First-principles data

Task: estimate the HSE06 + SOC result for free holes in B2 TiOs (Pm$\bar{3}$m).
Answer: Seebeck coefficient at 300 K (doping 1e+18 per cm³) -1 μV/K, Seebeck coefficient at 300 K (doping 1e+19 per cm³) -1 μV/K, Seebeck coefficient at 300 K (doping 1e+20 per cm³) -1 μV/K and Seebeck coefficient at 300 K (doping 1e+21 per cm³) 2 μV/K

Q: What does HSE06 + SOC give for free holes in orthorhombic perovskite potassium cadmium fluoride?
A: The Seebeck coefficient at 300 K (doping 1e+18 per cm³) is 713 μV/K, the Seebeck coefficient at 300 K (doping 1e+19 per cm³) is 514 μV/K, the Seebeck coefficient at 300 K (doping 1e+20 per cm³) is 316 μV/K and the Seebeck coefficient at 300 K (doping 1e+21 per cm³) is 122 μV/K.

Task: estimate the HSE06 + SOC result for free holes in Bi2Te3-type indium(III) telluride.
Answer: Seebeck coefficient at 300 K (doping 1e+21 per cm³) 2 μV/K

Task: estimate the r2SCAN + SOC result for conduction electrons in gamma-indium(III) selenide (P6$_1$).
Answer: Seebeck coefficient at 300 K (doping 1e+18 per cm³) -255 μV/K and Seebeck coefficient at 300 K (doping 1e+19 per cm³) -95 μV/K

Q: What does r2SCAN + SOC give for electrons in scheelite SrWO4 (I41/a)?
A: The Seebeck coefficient at 300 K (doping 1e+18 per cm³) is -672 μV/K, the Seebeck coefficient at 300 K (doping 1e+19 per cm³) is -474 μV/K, the Seebeck coefficient at 300 K (doping 1e+20 per cm³) is -281 μV/K and the Seebeck coefficient at 300 K (doping 1e+21 per cm³) is -124 μV/K.

Q: What does r2SCAN + SOC give for conduction electrons in holmium oxychloride (P4/nmm)?
A: The Seebeck coefficient at 300 K (doping 1e+18 per cm³) is -515 μV/K, the Seebeck coefficient at 300 K (doping 1e+19 per cm³) is -318 μV/K, the Seebeck coefficient at 300 K (doping 1e+20 per cm³) is -139 μV/K and the Seebeck coefficient at 300 K (doping 1e+21 per cm³) is -61 μV/K.

Task: estimate the HSE06 + SOC result for holes in Na2LiAlP2 (Cmce).
Answer: Seebeck coefficient at 300 K (doping 1e+18 per cm³) 634 μV/K, Seebeck coefficient at 300 K (doping 1e+19 per cm³) 437 μV/K, Seebeck coefficient at 300 K (doping 1e+20 per cm³) 245 μV/K and Seebeck coefficient at 300 K (doping 1e+21 per cm³) 83 μV/K

Task: estimate the HSE06 + SOC result for conduction electrons in KSb$_2$(PO$_4$)(SO$_4$)$_2$ (P$\bar{1}$).
Answer: Seebeck coefficient at 300 K (doping 1e+18 per cm³) -616 μV/K, Seebeck coefficient at 300 K (doping 1e+19 per cm³) -418 μV/K, Seebeck coefficient at 300 K (doping 1e+20 per cm³) -221 μV/K and Seebeck coefficient at 300 K (doping 1e+21 per cm³) -63 μV/K

Q: What does HSE06 + SOC give for holes in CuPt-ordered InGaP2 (R3m)?
A: The Seebeck coefficient at 300 K (doping 1e+18 per cm³) is 452 μV/K, the Seebeck coefficient at 300 K (doping 1e+19 per cm³) is 268 μV/K, the Seebeck coefficient at 300 K (doping 1e+20 per cm³) is 122 μV/K and the Seebeck coefficient at 300 K (doping 1e+21 per cm³) is 43 μV/K.

Q: What does HSE06 + SOC give for free holes in Sr$_3$Si$_2$B$_6$O$_{16}$ (P$\bar{1}$) (remark: The holes are so heavy that they may hop rather than move in bands, which the calculation assumes)?
A: The Seebeck coefficient at 300 K (doping 1e+18 per cm³) is 754 μV/K, the Seebeck coefficient at 300 K (doping 1e+19 per cm³) is 555 μV/K, the Seebeck coefficient at 300 K (doping 1e+20 per cm³) is 358 μV/K and the Seebeck coefficient at 300 K (doping 1e+21 per cm³) is 167 μV/K.

Task: estimate the HSE06 + SOC result for electrons in LiBeP (P4/nmm).
Answer: Seebeck coefficient at 300 K (doping 1e+18 per cm³) -382 μV/K, Seebeck coefficient at 300 K (doping 1e+19 per cm³) -193 μV/K, Seebeck coefficient at 300 K (doping 1e+20 per cm³) -58 μV/K and Seebeck coefficient at 300 K (doping 1e+21 per cm³) -62 μV/K

Task: estimate the r2SCAN + SOC result for conduction electrons in BaIn (Cmcm) (remark: The undoped crystal's own electrons and holes change the coefficient by 10 μV/K or more up to 10²¹ per cm³ at 300 K, up to 10²¹ at 600 K and up to 10²¹ at 900 K, and the second set's often at heavier doping and lower temperature too. Those values, of which some even have their sign reversed, hang on the overlap, and on giving electrons and holes the same relaxation time. r2SCAN can close a real gap. HSE06 gives these bands no gap).
Answer: Seebeck coefficient at 300 K (doping 1e+18 per cm³) 6 μV/K, Seebeck coefficient at 300 K (doping 1e+19 per cm³) 6 μV/K, Seebeck coefficient at 300 K (doping 1e+20 per cm³) 5 μV/K and Seebeck coefficient at 300 K (doping 1e+21 per cm³) -18 μV/K